CsMg2I5 in C2 by HSE06 hybrid DFT → energy of formation -1.39 eV per atom
1L-tungsten diselenide/1L-zirconium nitride chloride by HSE06 with r2SCAN's spin-orbit shift → calculated lower sheet's gap 2.88 eV, calculated upper sheet's gap 1.72 eV